Calculated properties

Compound	Space group	Method	Largest static nonlinear optical coefficient d for parallel polarisations [pm/V]	Static Kurtz–Perry effective NLO coefficient dKP [pm/V]
BPON2	Cc	r²SCAN, static, by perturbation theory	6.92	3.52